Mo3NbSe7Te (P3m1, no. 156) by r2SCAN+D3(BJ) -> volume of the unit cell (Z = 1) 256.3 Å³, volume per atom 21.36 Å³
NbW2V3C3 (R3) by PET-OMat-S (machine-learned potential) -> cell volume V (hexagonal axes) 325.4 Å³, number of formula units Z 3
SnSi6C7 (R3m) by PBE -> volume of the unit cell (hexagonal axes) 474.1 Å³, number of atoms in the cell 42
LaMgSr4 (Amm2, no. 38) by SevenNet-l3i5 (machine-learned potential) -> cell volume 538.4 Å³, number of atoms in the cell 12
NaO2 (P42/mnm) by CHGNet 0.3.0 (machine-learned potential) -> cell volume V 84.60 Å³, number of formula units Z 2, volume per atom 14.10 Å³
L10 AuAg (P4/mmm) by PBEsol -> volume of the conventional unit cell 33.81 Å³, number of atoms in the cell 2
Ni4Rh (I4/m) by r²SCAN -> volume of the unit cell (10 atoms) 112.9 Å³
Ca2InLaSe4 (P2/m, no. 10) by MS1 -> unit cell volume 232.0 Å³, number of formula units Z 1